## Li2TaNbO6 (#44)
MACE-MPA-0 (machine-learned potential) results
unit cell volume: 257.6 Å³
number of atoms in the cell: 20